First-principles data

[a learned potential, at 300 K with vibrations, on a structure that the potential relaxed and DFT didn't] cubic Ce-Rh compound Ce₄Rh₃ in No. 220: vibrationally corrected equilibrium volume at 300 K (machine learning interatomic potential) = 24.34 Å^3/atom